Simulation summary

NaMg2In2Cl7 (C2/m) / r2SCAN+rVV10 / DOS effective mass m$_d$* of the conduction band: 1.8 mₑ / N$_c$ at 300 K: 6e+19 per cm³ / spacing of the two lowest CBs: 0.05 eV / m$_h$*: 1.6 mₑ / m$_{dh}$*: 3.5 mₑ / valence-band effective DOS at 300 K: 1.7e+20 per cm³
CuSrSeF (P4/nmm) / DFT (r2SCAN) / DOS effective mass m$_d$* of the conduction band: 0.30 mₑ / N$_c$ at 300 K: 4e+18 per cm³ / spacing of the two lowest CBs: 0.62 eV / m$_h$*: 1.0 mₑ / m$_{dh}$*: 4.0 mₑ / valence-band effective DOS at 300 K: 2e+20 per cm³
Li3Y3TiS8 (R-3m) / DFT (r2SCAN) / DOS effective mass m$_d$* of the conduction band: 2.1 mₑ / N$_c$ at 300 K: 7.5e+19 per cm³ / spacing of the two lowest CBs: 0.03 eV / m$_h$*: 1.1 mₑ / m$_{dh}$*: 3.3 mₑ / valence-band effective DOS at 300 K: 1.5e+20 per cm³
W$_2$Ta$_2$O$_{11}$ (R$\bar{3}$m) / r2SCAN+rVV10 / DOS effective mass m$_d$* of the conduction band: 1.4 mₑ / N$_c$ at 300 K: 4.2e+19 per cm³ / spacing of the two lowest CBs: 0.00 eV / m$_h$*: 3.6 mₑ / m$_{dh}$*: 14 mₑ / valence-band effective DOS at 300 K: 1.3e+21 per cm³
CuLaO$_3$ (P4/mbm) / DFT (r2SCAN) / DOS effective mass m$_d$* of the conduction band: 2.2 mₑ / N$_c$ at 300 K: 8.2e+19 per cm³ / gap to the next-higher conduction band in the same spin channel: 0.00 eV / m$_h$*: 0.57 mₑ / m$_{dh}$*: 3.3 mₑ / valence-band effective DOS at 300 K: 1.5e+20 per cm³
NbCrO$_4$ (I$\bar{4}$m2) / r2SCAN+U / DOS effective mass m$_d$* of the conduction band: 1.0 mₑ / N$_c$ at 300 K: 2.6e+19 per cm³ / gap to the next-higher conduction band in the same spin channel: 1.35 eV / absolute energy difference between the majority- and minority-spin conduction band edges: 0.02 eV / m$_h$*: 2.4 mₑ / m$_{dh}$*: 2.2 mₑ
RbK2PtO4 (I-4m2) / DFT (r2SCAN) / DOS effective mass m$_d$* of the conduction band: 8.8 mₑ / N$_c$ at 300 K: 6.6e+20 per cm³ / gap to the next-higher conduction band in the same spin channel: 0.00 eV / m$_h$*: 5.5 mₑ / m$_{dh}$*: 5.0 mₑ / valence-band effective DOS at 300 K: 2.8e+20 per cm³
Ta$_2$FeSr$_3$O$_9$ (C2/m) / r2SCAN+U / DOS effective mass m$_d$* of the conduction band: 0.80 mₑ / N$_c$ at 300 K: 1.8e+19 per cm³ / gap to the next-higher conduction band in the same spin channel: 0.08 eV / m$_h$*: 7.0 mₑ / m$_{dh}$*: 9.8 mₑ / valence-band effective DOS at 300 K: 7.7e+20 per cm³
V$_2$CrO$_5$ (Cc) / r2SCAN+U / DOS effective mass m$_d$* of the conduction band: 6.6 mₑ / N$_c$ at 300 K: 4.3e+20 per cm³ / gap to the next-higher conduction band in the same spin channel: 0.00 eV / absolute energy difference between the majority- and minority-spin conduction band edges: 0.89 eV / m$_h$*: 7.7 mₑ / m$_{dh}$*: 7.5 mₑ
CeCdV2O8 (I-4m2) / DFT (r2SCAN) / DOS effective mass m$_d$* of the conduction band: 42 mₑ / N$_c$ at 300 K: 6.7e+21 per cm³ / spacing of the two lowest CBs: 0.00 eV / m$_h$*: 4.7 mₑ / m$_{dh}$*: 6.5 mₑ / valence-band effective DOS at 300 K: 4.2e+20 per cm³
LaP$_2$ (Cc) / DFT (r2SCAN) / DOS effective mass m$_d$* of the conduction band: 0.67 mₑ / N$_c$ at 300 K: 1.4e+19 per cm³ / spacing of the two lowest CBs: 0.14 eV / m$_h$*: 0.91 mₑ / m$_{dh}$*: 0.82 mₑ / valence-band effective DOS at 300 K: 1.9e+19 per cm³
C$_{10}$H$_8$ClN$_3$O$_4$ (P$\bar{1}$) / r2SCAN+rVV10 / DOS effective mass m$_d$* of the conduction band: 2.0 mₑ / N$_c$ at 300 K: 7e+19 per cm³ / spacing of the two lowest CBs: 0.05 eV / m$_h$*: 4.0 mₑ / m$_{dh}$*: 4.2 mₑ / valence-band effective DOS at 300 K: 2.1e+20 per cm³
C$_{16}$H$_{18}$N$_4$O$_4$ (P$\bar{1}$) / r2SCAN+rVV10 / DOS effective mass m$_d$* of the conduction band: 3.7 mₑ / N$_c$ at 300 K: 1.8e+20 per cm³ / spacing of the two lowest CBs: 1.44 eV / m$_h$*: 7.3 mₑ / m$_{dh}$*: 11 mₑ / valence-band effective DOS at 300 K: 8.5e+20 per cm³
RuZrAcO$_6$ (P312) / DFT (r2SCAN) / DOS effective mass m$_d$* of the conduction band: 6.6 mₑ / N$_c$ at 300 K: 4.2e+20 per cm³ / gap to the next-higher conduction band in the same spin channel: 0.12 eV / m$_h$*: 10 mₑ / m$_{dh}$*: 13 mₑ / valence-band effective DOS at 300 K: 1.1e+21 per cm³
Zr$_4$YO$_9$ (P1) / DFT (r2SCAN) / DOS effective mass m$_d$* of the conduction band: 2.3 mₑ / N$_c$ at 300 K: 9e+19 per cm³ / gap to the next-higher conduction band in the same spin channel: 0.21 eV / absolute energy difference between the majority- and minority-spin conduction band edges: 0.06 eV / m$_h$*: 4.4 mₑ / m$_{dh}$*: 3.3 mₑ
double perovskite NbLaCa$_2$O$_6$ / DFT (r2SCAN) / DOS effective mass m$_d$* of the conduction band: 1.5 mₑ / N$_c$ at 300 K: 4.5e+19 per cm³ / spacing of the two lowest CBs: 0.00 eV / m$_h$*: 3.9 mₑ / m$_{dh}$*: 5.2 mₑ / valence-band effective DOS at 300 K: 3e+20 per cm³
SiN$_2$H$_6$F$_4$ (P2$_1$/c) / r2SCAN+rVV10 / DOS effective mass m$_d$* of the conduction band: 0.56 mₑ / N$_c$ at 300 K: 1.1e+19 per cm³ / spacing of the two lowest CBs: 2.28 eV / m$_h$*: 3.7 mₑ / m$_{dh}$*: 4.6 mₑ / valence-band effective DOS at 300 K: 2.5e+20 per cm³
NiK$_2$Sb$_2$ (Cmcm) / r2SCAN+rVV10 / DOS effective mass m$_d$* of the conduction band: 1.2 mₑ / N$_c$ at 300 K: 3.4e+19 per cm³ / spacing of the two lowest CBs: 0.25 eV / m$_h$*: 3.2 mₑ / m$_{dh}$*: 8.9 mₑ / valence-band effective DOS at 300 K: 6.7e+20 per cm³
C$_{14}$H$_{10}$ClN$_3$O$_4$ (P$\bar{1}$) / r2SCAN+rVV10 / DOS effective mass m$_d$* of the conduction band: 13 mₑ / N$_c$ at 300 K: 1.2e+21 per cm³ / spacing of the two lowest CBs: 0.10 eV / m$_h$*: 6.5 mₑ / m$_{dh}$*: 9.0 mₑ / valence-band effective DOS at 300 K: 6.8e+20 per cm³
Ca$_4$SbAsI$_2$ (P2/m) / r2SCAN+rVV10 / DOS effective mass m$_d$* of the conduction band: 0.76 mₑ / N$_c$ at 300 K: 1.6e+19 per cm³ / spacing of the two lowest CBs: 0.04 eV / m$_h$*: 0.83 mₑ / m$_{dh}$*: 1.3 mₑ / valence-band effective DOS at 300 K: 3.9e+19 per cm³
Y$_3$CmZr$_4$O$_{14}$ (R$\bar{3}$m) / DFT (r2SCAN) / DOS effective mass m$_d$* of the conduction band: 0.50 mₑ / N$_c$ at 300 K: 8.9e+18 per cm³ / gap to the next-higher conduction band in the same spin channel: 1.40 eV / absolute energy difference between the majority- and minority-spin conduction band edges: 0.04 eV / m$_h$*: 8.7 mₑ / m$_{dh}$*: 10 mₑ
gahnite (Al$_2$ZnO$_4$) / DFT (r2SCAN) / DOS effective mass m$_d$* of the conduction band: 0.37 mₑ / N$_c$ at 300 K: 5.7e+18 per cm³ / spacing of the two lowest CBs: 3.29 eV / m$_h$*: 1.8 mₑ / m$_{dh}$*: 7.9 mₑ / valence-band effective DOS at 300 K: 5.5e+20 per cm³
NpSr$_2$Na$_3$O$_6$ (C2/m) / DFT (r2SCAN) / DOS effective mass m$_d$* of the conduction band: 9.0 mₑ / N$_c$ at 300 K: 6.7e+20 per cm³ / gap to the next-higher conduction band in the same spin channel: 0.00 eV / absolute energy difference between the majority- and minority-spin conduction band edges: 0.45 eV / m$_h$*: 23 mₑ / m$_{dh}$*: 12 mₑ
CdRb$_2$CsH$_5$ (I4/mcm) / DFT (r2SCAN) / DOS effective mass m$_d$* of the conduction band: 1.1 mₑ / N$_c$ at 300 K: 3.1e+19 per cm³ / spacing of the two lowest CBs: 0.02 eV / m$_h$*: 1.1 mₑ / m$_{dh}$*: 1.1 mₑ / valence-band effective DOS at 300 K: 3.1e+19 per cm³